Simulation summary

Within r2SCAN, Ta6Te3S (space group Amm2) (remark: doubtful: it includes the strain energy of another functional's geometry) is found to have an energy of mixing ΔE_mix (reference states: Ta₃Te₂ and Ta₃S₂, both in space group I4/mmm) of 4.195 meV per atom.